DFT results

compound	space group	case	functional	surface energy σ [J m⁻²]
orthorhombic Mg4Te3S (101)	Pmm2	-	r²SCAN+rVV10	0.62
zinc-blende mercury telluride (211)	-	-	r²SCAN+rVV10	0.30
tetragonal CuMgInTe3 (105)	I-42d	-	r²SCAN+rVV10	0.51
Gd2NCl3	Pbcn	(110) surface, ending in half a plane of Cl over Cl, pattern: 2 of 2 that end so	DFT-r2SCAN	0.36